Simulation summary

rhombohedral Zr₃Mo₃N₄ (R32) / r2SCAN+SOC / computed band gap 0.00 eV
Sr2TmNbO6 (Imm2) / r²SCAN / density 6.22 g/cm³ / energy above competing phases 53 meV/atom
tetragonal Nb₂Cr (I4/mmm) / r²SCAN / density 8.28 g/cm³
trigonal LaInTeO₆ (P-31c) / r²SCAN / rms displacement at 298 K (La, c) 0.068 Å / rms displacement at 298 K (La, perpendicular to c) 0.085 Å / rms displacement at 298 K (In, c) 0.095 Å / rms displacement at 298 K (In, perpendicular to c) 0.066 Å / rms displacement at 298 K (Te, c) 0.071 Å / rms displacement at 298 K (Te, perpendicular to c) 0.060 Å
GaBAs2 (I-42d) / HSE06 / computed least direct gap 1.63 eV / computed band gap with spin-orbit coupling 1.39 eV
TlRaVS4 (P21/m) / r2SCAN+rVV10 / quadrupole coupling size (V) 1.88 MHz / highest NQR line (V) 0.401 MHz
triclinic Cu₃InAlBi₃ (P1) / r2SCAN+rVV10 / energy of formation -0.07 eV per atom
tetragonal BaTiO₃(100)/Cu₃TaTe₄(110) stack, lattice match 2 / r2SCAN+rVV10 with HSE06 band edges / valence offset (film less substrate) -2.69 eV / conduction offset (film less substrate) -1.03 eV
orthorhombic Pd₃Cu₁₃ (Amm2) / r²SCAN / mean Bader basin volume (Pd) 15.4 Å³ / mean Bader basin volume (Cu) 11.4 Å³
hexagonal Ti₆BP₂(10-10) slab (P-62m), film 22.6 angstroms in thickness / HSE06 / work function 3.68 eV
hexagonal GdNi₃ZnB (P6/mmm) / r²SCAN / largest atomic moment 7.10 μB / magnetisation 1.09 T / size of the spin polarisation at Fermi level 16 % / lead of parallel spins over the best other order 14 meV per magnetic atom
triclinic SbPO₂F₆(001) slab (P-1) / r2SCAN+rVV10 / surface energy 0.12 J/m²
orthorhombic CH₄N₂Se (Pmc2₁) / r2SCAN+D3(BJ) / computed band gap 3.21 eV
Ba₂ZnAs₂(010)/cubic GaN(110) stack / r2SCAN+rVV10 / work of separation 0.999 J/m² / shortest distance across 2.36 Å / interface dipole -1.99 eV
monoclinic Cs₄AmF₁₀ (C2/m) / r2SCAN shifted to the HSE06 gap / refractive index at long wavelengths 1.58 / electronic permittivity 2.51 / refractive index at 589 nm 1.63 / birefringence at long wavelengths 0.069 / birefringence at 589 nm 0.084 / onset of direct absorption at 1 per μm 3.28 eV
tetragonal MgCd₃Te₄ (I-42m), Gd(Cd) defect, 4d position, fractional coordinates 0, 0.5, 0.25 / HSE06 (remark: 4f levels left out) / transition level above valence band (+1/0) 1.99 eV / transition level below conduction band (+1/0) 0.02 eV
orthorhombic LiAc₄RhO₈ (Cmmm) / r²SCAN / electrons per atom (filled shells, O 2p) 4.7 / band centre from the valence band top (filled shells, O 2p) -2.26 eV
rhombohedral K₈At₅Br₃ (R-3m), Brᵢ defect, at the defect's most favorable μ limit / r2SCAN+rVV10 with HSE06 band edges / formation energy with Fermi level in mid gap 1.30 eV
rhombohedral RbGdTeSe (R3m) / r2SCAN+rVV10 shifted to the HSE06 gap / refractive index at 589 nm (across c) 2.77 / refractive index at 589 nm (along c) 2.49
VCu3 (Fm-3m) / MS-PBEl / energy of formation 0.13 eV per atom
rhombohedral FeRhF₆ (R-3) / r2SCAN+U / other spins edge below the valence band top 0.01 eV / other spins edge above the conduction band bottom 0.98 eV
rhombohedral K₃U₂Se₆ (R-3c) / r2SCAN+rVV10 / mean surface energy of the equilibrium shape 0.36 J/m² / share of the equilibrium shape on its main form of face 72 % / flatness of the equilibrium shape 1 / elongation of the equilibrium shape 3.15 / sphericity of the equilibrium shape 0.80 / formation energy of a 5 nm particle -1.415 eV per atom
orthorhombic Ga₂Te₃ (Imm2) / r2SCAN and r2SCAN+rVV10 (remark: signs depend on the cell's orientation) / Pockels coefficient (r13) 11.1 pm/V / Pockels coefficient (r51) 10.0 pm/V / Pockels coefficient (r33) 5.08 pm/V / Pockels coefficient (r42) -3.90 pm/V / Pockels coefficient (r23) -3.49 pm/V
Pd5In3 (Pbam), (100) surface / r²SCAN / surface energy 1.21 J/m²
Ag3AsS3 (R3c) / r²SCAN / energy above hull 0.0 meV/atom / cohesive energy 3.07 eV/atom / density 5.41 g/cm³ [expt.: density = 5.595 g/cm³ (proustite, X-ray density)]
orthorhombic La₁₂Ga₅Al (Immm) / r²SCAN / energy of formation -0.42 eV per atom
cubic HfOS (P2₁3), Al(Hf) defect / r2SCAN with HSE06 band edges (remark: further charges may be stable) / transition level above valence band (0/-1) 0.83 eV / transition level below conduction band (0/-1) 3.19 eV
BaPdIn2Ge (I4mm) / r²SCAN / field gradient Vzz (Ge) -1.58 ×10²¹ V/m² / field gradient's asymmetry (Ge) 0.00 / quadrupole coupling size (Ge) 7.47 MHz / highest NQR line (Ge) 1.25 MHz
FeNbMo2Se8 (Pmm2) / r2SCAN+rVV10 / magnetisation 0.047 T / spin polarisation at Fermi level 83 %
rhombohedral Cd₃Hg₄Se₂Te₅ (R3m) / SevenNet-0 (machine-learned potential) (remark: without LO-TO splitting) / top optical phonon 163 cm⁻¹
hexagonal Ca₃PtIn₃Sn₂ (P-62m) / r²SCAN / quadrupole coupling size (In) 185 MHz / highest NQR line (In) 30.7 MHz / field gradient Vzz (Sn) -23.7 ×10²¹ V/m² / field gradient's asymmetry (Sn) 0.00
amorphous Zn-doped SiO₂ (18 cation % Zn) / r2SCAN+rVV10 (remark: a learned potential made the glass) / Cahill-Pohl minimum thermal conductivity at 300 K 0.97 W/(m K) / Cahill-Pohl minimum thermal conductivity at high temperature 1.1 W/(m K) / longitudinal speed of sound 5.36 km/s / transverse speed of sound 3.17 km/s